Crystal & Symmetry & Method & Result \\
\hline
NiCoO(AsO4) & C2/c & r2SCAN+U & volume of the unit cell (32 atoms) 357.8 Å³ \\
FeGa2Se4 & I-42m & PET-OMat-S (machine-learned potential) & volume of the unit cell 348.0 Å³; number of formula units Z 2 \\
Pb6SnS7 & R-3 & PBEsol & volume of the unit cell (hexagonal axes, 42 atoms) 1067 Å³ \\
GaScO3 & R-3 & MACE-MPA-0+D3(BJ) (machine-learned potential) & volume of the unit cell (hexagonal axes, Z = 6) 324.2 Å³ \\
CuAuIn4 & P4/mmm & PET-OMAD-S (machine-learned potential) & volume of the unit cell 131.1 Å³; number of formula units Z 1 \\
V2S & P4/nmm & vdW-DF3-opt1 & volume of the unit cell (Z = 2) 82.61 Å³ \\
Mg4TiGe3O12 & P1 & HSE06 & volume of the unit cell 221.4 Å³; number of atoms in the cell 20; volume per atom 11.07 Å³ \\
Sn2Ge13Si & P3m1 & r2SCAN & volume of the unit cell 385.7 Å³; number of formula units Z 1; volume per atom 24.11 Å³ \\
Ti2CSi & P63/mmc & optB86b-vdW & volume of the unit cell 102.5 Å³; number of formula units Z 2 \\
WC-type CrC & - & MACE-MPA-0 (machine-learned potential) & volume of the unit cell (2 atoms) 16.35 Å³ \\
HgCd3In2As2S4 & Pm & HSE06 & volume of the unit cell (12 atoms) 318.8 Å³ \\
2H-YCuO2 & P6_3/mmc & MS-B86bl & volume of the unit cell (8 atoms) 125.4 Å³ \\
Rb4NaLu3Ta2O12 & P2_1 & r2SCANh & volume of the unit cell 736.6 Å³; number of atoms in the cell 44; volume per atom 16.74 Å³ \\
CsHTe·H2O & Cm & r2SCAN & volume of the unit cell (Z = 2) 286.3 Å³ \\
C13H10N4O5 & C2 & r2SCAN+D3(BJ) & volume of the unit cell (64 atoms) 609.2 Å³ \\
BiSb3Se3Te3 & Cm & rev-vdW-DF2 & volume of the unit cell 606.9 Å³; number of formula units Z 2; volume per atom 30.34 Å³ \\
Sc4Sb3Se & Pm-3m & PBEsol & volume of the unit cell 186.8 Å³; number of formula units Z 1; volume per atom 23.35 Å³ \\
Ge7S2SeTe4 & R3m & PET-MAD-S 1.6 (machine-learned potential) & volume of the unit cell (hexagonal axes) 1066 Å³; number of formula units Z 3 \\
Ba2SnTcO6 & P4/mmm & r2SCANh & volume of the unit cell (30 atoms) 405.3 Å³ \\
Ba6SnNb4O18 & R-3m & r2SCAN+rVV10 & volume of the unit cell (hexagonal axes, 87 atoms) 1234 Å³ \\
Cu3GeSe4 & I-42m & r2SCAN+rVV10 & volume of the unit cell (16 atoms) 332.5 Å³ \\
ordered Mg0.75Zn0.25O & P3m1 & rigid-ion Morse (force field) & volume of the unit cell 95.62 Å³; number of atoms in the cell 8; volume per atom 11.95 Å³ \\
Ti & Im-3m & GFN1-xTB (tight binding) & volume of the unit cell 35.47 Å³; number of atoms in the cell 2 \\
ScGa2AlN4 & P-42m & PBEsol & volume of the unit cell 94.70 Å³; number of atoms in the cell 8 \\
paraelectric LiNbO3 & R-3c & SevenNet-0 (machine-learned potential) & volume of the unit cell (hexagonal axes, Z = 6) 334.7 Å³; volume per atom 11.16 Å³ \\
PdBrI & R3m & rev-vdW-DF2 & volume of the unit cell (hexagonal axes, Z = 3) 235.6 Å³ \\
hcp Y & - & CHGNet 0.3.0 (machine-learned potential) & volume of the unit cell 65.82 Å³; number of atoms in the cell 2; volume per atom 32.91 Å³ \\
LuF3 & Pm-3m & r2SCAN & volume of the unit cell 77.60 Å³; number of atoms in the cell 4; volume per atom 19.40 Å³ \\
half-Heusler TiNiGe & F-43m & r2SCAN & volume of the unit cell (Z = 4) 178.3 Å³ \\
KCl & - & r2SCAN & volume of the unit cell (Z = 4) 245.3 Å³; volume per atom 30.67 Å³ \\
InBiCl6 & P312 & rVV10 & volume of the unit cell (8 atoms) 233.5 Å³ \\
TaTiSiGe & Pmm2 & PBEsol & volume of the unit cell (4 atoms) 61.76 Å³ \\